Calculated properties

We ran r2SCAN on Cs₄RhO₄ (I4/m) and found that its unit cell volume is 444.6 Å³ and its number of atoms in the cell is 18.